Calculated properties

r2SCAN+rVV10 gives orthorhombic Ba3Pd2Sb3 in Cmcm an E_hull of 20 meV atom⁻¹, a cohesive energy of 4.06 eV atom⁻¹, a density of states at the Fermi level of 0.22 per eV per atom, a bare electronic specific heat coefficient γ of 4.16 mJ/(mol K²), a mass per unit volume of 6.53 g/cm³ and an E_form (SOC) of -1.060 eV atom⁻¹.